Al2MoO9Sr3 [P-3m1] / DFT (r2SCAN) / ε(0) 25.4